Calculated properties

Compound & Space group & Case & Functional & E_CBM − ESS (lowest unoccupied surface state) [eV] & Mean in-plane tensile surface stress [N/m] \\
\hline
(021)-oriented Fe2TlSe2 surface & Cmcm & terminated by half a plane of Fe, with Se beneath & DFT-r2SCAN & 0.16 & 0.2 \\
(010)-oriented Tutton salt Cs2Mn(SO4)2·6H2O surface & - & O-terminated, with OH beneath & r2SCAN+U & 0.12 & 0.3 \\